Task: estimate the r2SCAN result for Ca4Ag3Au (space group Pmm2).
Answer: Ca-3d N(EF) per eV per Ca atom 0.57, Ag-4d N(EF) per eV per Ag atom 0.029 and Au-5d N(EF) per eV per Au atom 0.042

Q: What does HSE06 give for the (010) surface of WSi3C4 (space group Cm) (4.6 Å film)?
A: The calculated band gap Eg is 0.59 eV.

Task: estimate the r2SCAN+rVV10 result for C24H20N2O6 (space group P-1).
Answer: elastic tensor component C45 -2.3 GPa, elastic tensor component C46 0.0 GPa and elastic tensor component C56 7.0 GPa

Task: estimate the r2SCAN result for BaBi2B4O10 (1 0 -2) (space group P2_1/c) (top layer O, then B).
Answer: surface energy γ 0.66 J m-2